Calculated properties

With DFT-r2SCAN, we obtain for Ag$_{3}$Zn$_{3}$Ga$_{2}$ (space group C2/m) an electronic DOS at the Fermi energy of 0.26 per eV per atom.

Calculations on Sr$_{8}$In$_{2}$P (space group C2/m) with DFT-r2SCAN yield an electronic DOS at the Fermi energy of 0.60 per eV per atom.

Calculations on Ca$_{2}$AuGe (space group P4/mmm) with DFT-r2SCAN yield an electronic DOS at the Fermi energy of 0.37 per eV per atom.

With DFT-r2SCAN, we obtain for La$_{6}$CoIr$_{2}$Au (space group R3) an electronic DOS at the Fermi energy of 0.71 per eV per atom.